Simulation summary

| formula | symmetry | system | functional | remark | result |
|---|---|---|---|---|---|
| SrZn2AlGe | Fmm2 | - | PBEsol | doubtful: it relaxed to a cell whose proportions differ from the given one's by over 8% | D(E) averaged from about 0.4 eV below to about 0.4 eV above EF 0.237 states/eV per atom; highest phonon frequency at q = 0 for the cell used in the calculation 326.3 cm-1 |
| amorphous Hf₀.₅₄Sc₀.₂₅Zr₀.₂₁O₁.₈₇₅ | - | - | r2SCAN+rVV10 | a learned potential made the glass | glass-limit thermal conductivity at room temperature from Cahill's formula 0.99 W m⁻¹ K⁻¹; high-temperature minimum thermal conductivity (Cahill model) 1.1 W m⁻¹ K⁻¹; longitudinal speed of sound 5.29 km/s; transverse sound velocity 2.70 km/s |
| Zn4In3Ga3As6Te4 | Pc | - | r2SCAN+rVV10 | - | ρ 5.61 g/cm3; energy relative to competing phases 18 meV per atom; cohesive energy 3.04 eV per atom |
| intermetallic Ni₃Al₂ | Fdd2 | - | r2SCAN | - | imaginary dielectric function ε2 (interband only) at 3 eV 11; imaginary dielectric function ε2 (interband only) at 5 eV 9.8 |
| GeMnO₆Te | P312 | evaluated at temperature T = 300 K | r2SCAN+U | - | frequency ω at which the normalized cumulative κL of 100 nm grains reaches 50% 100 cm-1; frequency ω at which the normalized cumulative κL of 100 nm grains reaches 90% 302 cm-1 |
| lithium magnesium plutonium oxide Li₂Mg₃PuO₆ | C2/m | - | r2SCAN | - | effective electron mass at 14° to the ab-plane normal 6.6 m_0; effective mass mn* for electrons 14° away from the a axis 23 m_0; me*[010] 25 m_0 |
| cesium erbium plutonium sulfide Cs₂Er₂PuS₆ | C2/m | - | r2SCAN+rVV10 shifted to the HSE06 gap | - | RI at 589 nm (close to the ab-plane normal) 2.10; principal refractive index at 589 nm (34° from a) 2.33; refractive index at 589 nm for light polarized at 34° to b 2.39 |
| intermetallic PdAl₂ | Fm3̄m | - | r2SCAN | - | temperature coefficient of resistivity at room temperature 0.38 % per K; volume resistivity at 77 K 0.90 micro-ohm cm; 8 nm wire resistivity at room temperature along the best of three axes 16 micro-ohm cm; current-weighted MFP at room temperature 13 nm; Drude relaxation time at room temperature 11 fs; electronic thermal conductivity κe at room temperature estimated using the Wiedemann-Franz law 120 W m⁻¹ K⁻¹ |
| CaZn2P2 | P-3m1 | holes | r2SCAN with spin–orbit coupling | The undoped crystal's own electrons and holes change the coefficient by 10 μV/K or more up to 10¹⁸ per cm³ at 900 K, and the second set's often at heavier doping and lower temperature too. Those values hang on the gap, and on giving electrons and holes the same relaxation time. r2SCAN usually makes a gap too narrow. HSE06 gives these bands a gap of 1.51 eV | maximum PF/τ at room temperature 7.9 ×10¹⁰ W/(m K² s); maximum PF/τ at 600 K 25 ×10¹⁰ W/(m K² s); maximum PF/τ at 900 K 46 ×10¹⁰ W/(m K² s) |
| rubidium gold bromide RbAuBr₆ | P1̄ | - | r2SCAN+rVV10 | - | hull distance 7 meV per atom; cohesive energy 2.33 eV per atom; ρ 4.81 g/cm3; DFT+SOC formation energy -0.635 eV per atom |
| intermetallic Ag₄GaAl₂ | P3m1 | - | r2SCAN | - | ħω_p (intraband, unscreened) 6.54 eV; minimum Drude plasma frequency over polarization directions 5.84 eV; lowest plasmon frequency 10.43 eV; localised surface plasmon Q factor (−ε1/ε2) for 633 nm light 0.72; solar energy absorption of an opaque layer 23 %; light transmittance τv of a 10 nm layer 16 % |
| BaPt2GaGe | P4/nmm | - | r2SCAN | - | DOS at the Fermi level (SOC included) 0.60 per eV per atom |
| calcium manganese oxide CaMnO₂ | R3̄m | - | HSE06 | - | optical dielectric constant 3.86; refractive index 1.96; double refraction 0.022; sub-gap reflectivity R 0.106; electronic part of the polarisability (αel) 5.72 Å³ per formula unit |
| intermetallic CuBe₂ | Fd3̄m | - | r2SCAN | - | bulk modulus B 146 GPa |
| intermetallic Ta₅WRu₆ | Immm | - | HSEsol | - | D(E) averaged from about 0.4 eV below to about 0.4 eV above EF 0.390 states/eV per atom |
| hafnium zirconium selenide HfZr₂Se₆ | P3̄m1 | - | HSE06 with spin–orbit coupling | - | undoped thermopower S at 600 K with relaxation time inversely proportional to the DOS 421 uV/K; undoped thermopower S at 900 K with relaxation time inversely proportional to the DOS 276 uV/K |
| Ag₂CaSeTe | P3m1 | same cell size and shape as SrAg₂SeTe | HSE06 | - | calculated minimum direct band gap 1.129 eV |
| titanium tin oxide TiSnO₃ | P2₁/m | evaluated at temperature T = 300 K | r2SCAN+rVV10 | - | lattice thermal conductivity κL in the a direction 2.3 W m⁻¹ K⁻¹; κL,b 5.3 W m⁻¹ K⁻¹; κL,c 3.4 W m⁻¹ K⁻¹ |
| BaC₂N₂S₂ | C2/c | - | r2SCAN | - | G-modulus 9.9 GPa; Young's modulus of elasticity 25.3 GPa; Poisson's ratio 0.28; ρ 2.75 g/cm3; bulk modulus B 16.7 GPa; universal anisotropy 1.5 |
| C₆FeN₆Pb₂ | P3̄ | - | r2SCAN+rVV10 | - | occupation n_6s per Pb atom 1.9; centre of gravity of the occupied Pb 6s states with respect to the top of the valence band -5.84 eV; occupation n_6p per Pb atom 1.0; centre of gravity of the occupied Pb 6p states with respect to the top of the valence band -4.08 eV; occupation n_3d per Fe atom 6.8; centre of gravity of the occupied Fe 3d states with respect to the top of the valence band -1.55 eV |
| bismuth scandium indium oxide Bi₂ScInO₆ | R3 | evaluated at temperature T = 300 K | r2SCAN | - | κ_lat 3.2 W m⁻¹ K⁻¹; lattice thermal conductivity κ_pure of isotopically pure material 3.2 W m⁻¹ K⁻¹; lattice thermal conductivity κL for 100 nm grains 2.3 W m⁻¹ K⁻¹; lattice heat diffusivity 1.3 mm²/s; heat capacity at constant volume (Cv) 2.43 MJ/(m³ K); heat-capacity-weighted anharmonic phonon linewidth as a percentage of frequency 4.5 |
| intermetallic Co₅Pt | R32 | - | r2SCAN | - | bulk modulus B 223 GPa |
| AgPbTeF | P4/nmm | at 1.5 GPa | r2SCAN | - | calculated band-gap energy 1.2 eV |
| lanthanum platinum copper antimonide La₂Pt₄CuSb₃ | P4̄m2 | - | r2SCAN | - | formation energy per atom -0.9 eV per atom |